formula  space group  theory  volume [Å³/atom]
HgCdSn2Sb4  I-4  PBEsol  34.3